DFT-r2SCAN predicts that Ge2 In3 Mg3 Pt1 (P6̄2m, hexagonal) has a plasma energy ħω_p of 4.00 eV, a root-mean-square Fermi velocity of 9.30 ×10⁵ m/s, an interconnect figure of merit ρλ of 30.1 ×10⁻¹⁶ Ω m², a lowest Drude plasma frequency of 3.23 eV, a maximum plasma frequency of 5.21 eV and a resistivity × MFP along the best axis of 18.9 ×10⁻¹⁶ Ω m².
DFT-r2SCAN gives Ca4 Hg1 Sn2 (R3̄m, rhombohedral) a plasma energy ħω_p of 0.29 eV, a root-mean-square Fermi velocity of 2.46 ×10⁵ m/s, a lowest Drude plasma frequency of 0.26 eV and a maximum plasma frequency of 0.32 eV.
DFT-r2SCAN predicts that Bi2 Fe1 Sc6 (P6̄2m, hexagonal) has a plasma energy ħω_p of 1.73 eV, a root-mean-square Fermi velocity of 1.99 ×10⁵ m/s, an interconnect figure of merit ρλ of 36.0 ×10⁻¹⁶ Ω m², a lowest Drude plasma frequency of 1.68 eV, a maximum plasma frequency of 1.82 eV and a resistivity × MFP along the best axis of 31.6 ×10⁻¹⁶ Ω m².
DFT-r2SCAN gives As4 Au1 Ir3 La2 (P4̄m2, tetragonal) a plasma energy ħω_p of 3.68 eV, a root-mean-square Fermi velocity of 4.40 ×10⁵ m/s, an interconnect figure of merit ρλ of 18.7 ×10⁻¹⁶ Ω m², a lowest Drude plasma frequency of 2.88 eV, a maximum plasma frequency of 4.02 eV and a resistivity × MFP along the best axis of 15.3 ×10⁻¹⁶ Ω m².
DFT-r2SCAN gives Os1 Sc6 Zn5 (Cmmm, orthorhombic) a plasma energy ħω_p of 3.41 eV, a root-mean-square Fermi velocity of 3.55 ×10⁵ m/s, an interconnect figure of merit ρλ of 16.2 ×10⁻¹⁶ Ω m², a lowest Drude plasma frequency of 3.20 eV, a maximum plasma frequency of 3.69 eV and a resistivity × MFP along the best axis of 13.7 ×10⁻¹⁶ Ω m².
DFT-r2SCAN predicts that Cu4 Hf1 Sc2 Si4 (Immm, orthorhombic) has a plasma energy ħω_p of 3.21 eV, a root-mean-square Fermi velocity of 4.62 ×10⁵ m/s, an interconnect figure of merit ρλ of 24.9 ×10⁻¹⁶ Ω m², a lowest Drude plasma frequency of 2.82 eV, a maximum plasma frequency of 3.54 eV and a resistivity × MFP along the best axis of 21.3 ×10⁻¹⁶ Ω m².
DFT-r2SCAN predicts that Ca1 Co1 La2 Sr1 (P4/mmm, tetragonal) has a plasma energy ħω_p of 2.44 eV, a root-mean-square Fermi velocity of 3.34 ×10⁵ m/s, an interconnect figure of merit ρλ of 29.5 ×10⁻¹⁶ Ω m², a lowest Drude plasma frequency of 2.26 eV, a maximum plasma frequency of 2.53 eV and a resistivity × MFP along the best axis of 28.0 ×10⁻¹⁶ Ω m².
DFT-r2SCAN gives Ti2CoPt (P4/mmm) a plasma energy ħω_p of 3.73 eV, a root-mean-square Fermi velocity of 3.56 ×10⁵ m/s, an interconnect figure of merit ρλ of 14.0 ×10⁻¹⁶ Ω m², a lowest Drude plasma frequency of 2.23 eV, a maximum plasma frequency of 4.29 eV and a resistivity × MFP along the best axis of 10.8 ×10⁻¹⁶ Ω m².
DFT-r2SCAN gives Ba2 Cu5 Si4 (C2/m, monoclinic) a plasma energy ħω_p of 3.17 eV, a root-mean-square Fermi velocity of 4.95 ×10⁵ m/s, an interconnect figure of merit ρλ of 25.4 ×10⁻¹⁶ Ω m², a lowest Drude plasma frequency of 2.67 eV, a maximum plasma frequency of 3.69 eV and a resistivity × MFP along the best axis of 19.6 ×10⁻¹⁶ Ω m².
DFT-r2SCAN gives Ni1 Si1 V6 (Pm3̄, cubic) a plasma energy ħω_p of 3.19 eV, a root-mean-square Fermi velocity of 2.09 ×10⁵ m/s, an interconnect figure of merit ρλ of 11.1 ×10⁻¹⁶ Ω m² and a transport spin polarization P_t of -10 %.
DFT-r2SCAN gives Ge2 Pd8 Pt1 (C2/m, monoclinic) a plasma energy ħω_p of 4.11 eV, a root-mean-square Fermi velocity of 4.32 ×10⁵ m/s, an interconnect figure of merit ρλ of 14.2 ×10⁻¹⁶ Ω m², a lowest Drude plasma frequency of 3.51 eV, a maximum plasma frequency of 4.40 eV and a resistivity × MFP along the best axis of 12.3 ×10⁻¹⁶ Ω m².
DFT-r2SCAN predicts that Pr1 Ru1 Si2 (P2₁/m, monoclinic) has a plasma energy ħω_p of 3.62 eV, a root-mean-square Fermi velocity of 4.78 ×10⁵ m/s, an interconnect figure of merit ρλ of 20.7 ×10⁻¹⁶ Ω m², a lowest Drude plasma frequency of 2.93 eV, a maximum plasma frequency of 4.01 eV and a resistivity × MFP along the best axis of 16.6 ×10⁻¹⁶ Ω m².